cubic La3Au3Bi2Sb2 in I2_13, temperature: 900, bands: hse06, doping: 20 / Boltzmann transport with scattering in proportion to the density of states (r2SCAN's bands fitted to HSE06's, without spin-orbit coupling) / thermoelectric power for 10²⁰ electrons/cm³ at 900 K assuming a relaxation time inversely proportional to the density of states -163 μV/K / Seebeck coefficient at 900 K and a hole concentration of 10²⁰ cm⁻³ (scattering rate proportional to the DOS) 300 μV/K